First-principles data

According to PBEsol, trigonal TiAsPO₆F₂ (P3m1, no. 156) (remark: doubtful: it includes the strain energy of another functional's geometry) has an energy of mixing from TiP2O6F2 and TiAs2O6F2 in the P-3m1 structure of 8.370 meV/atom.